When demicheleite-(Br) (BiSBr) is calculated with r2SCAN+D3(BJ), the volume of the unit cell (Z = 4) is 329.9 Å³.
When Pt2Pd3Ni3 (Pmmm) is calculated with DFT (PBEsol), the unit-cell volume (8 atoms) is 105.8 Å³ and the volume per atom is 13.23 Å³.
When K2GaInO4 (P2/m) is calculated with r2SCAN+rVV10, the unit cell volume is 105.1 Å³, the number of formula units Z is 1 and the volume per atom is 13.14 Å³.
We ran MACE-MPA-0 (machine-learned potential) on MgPbSeTe (R3m, no. 160) and found that its unit-cell volume (hexagonal axes) is 339.1 Å³ and its number of formula units Z is 3.
We ran PET-OMat-S (machine-learned potential) on ordered Mg0.75Hg0.25Se0.5Te0.5 (Pmmm, no. 47) and found that its cell volume V (8 atoms) is 199.8 Å³.
When C22H14N2 (P-1, no. 2) is calculated with r2SCAN+rVV10, the unit cell volume is 397.9 Å³ and the number of formula units Z is 1.
When PdNiIn (P4/nmm) is calculated with DFT (r2SCAN), the cell volume is 95.27 Å³ and the number of formula units Z is 2.
We ran DFT (PBE) on Ti2CSn MAX phase and found that its volume of the conventional unit cell is 120.5 Å³ and its number of atoms in the cell is 8.